1. CaAg4ZnGa2 (R-3m): r²SCAN width of hyperbolic range 0.00 eV, mean interband ε2 from 800 to 2500 nm 37